DFT results

At the DFT-r2SCAN level, Zr6ZnTl (P4/mmm) shows a volume of the unit cell of 171.4 Å³ and a number of formula units Z of 1.

According to MACE-MPA-0 (machine-learned potential), HfNi2Cu3 (P6/mmm) has a unit cell volume of 79.73 Å³ and a number of formula units Z of 1.